DFT results

- FeNi7 [Fm-3m]: r2SCAN meta-GGA conventional cell volume 341.8 Å³, number of atoms in the cell 32
- Be1 P1 [C2/m, monoclinic]: r2SCAN meta-GGA conventional cell volume 119.2 Å³, number of atoms in the cell 8
- Sc2CoAgSn2 [P3m1]: r2SCAN+rVV10 conventional cell volume (6 atoms) 118.6 Å³
- Ca2MnHfO6 [P21/c]: r2SCAN+U conventional cell volume 229.8 Å³, number of formula units Z 2
- silicon carbide [P-6m2, hexagonal]: DFT-LDA conventional cell volume 42.52 Å³, number of formula units Z 2
- Co7 Ni2 Pt1 [P3m1, trigonal]: r2SCAN meta-GGA conventional cell volume 113.5 Å³, number of atoms in the cell 10
- Au1 Ca2 Pt3 Sn4 [P-4m2, tetragonal]: r2SCAN meta-GGA conventional cell volume (10 atoms) 227.6 Å³, volume per atom 22.76 Å³
- Al1 Ga2 In1 Sb4 [R3m, rhombohedral]: DFT (PBEsol) conventional cell volume (hexagonal axes) 725.7 Å³, number of atoms in the cell 24, volume per atom 30.24 Å³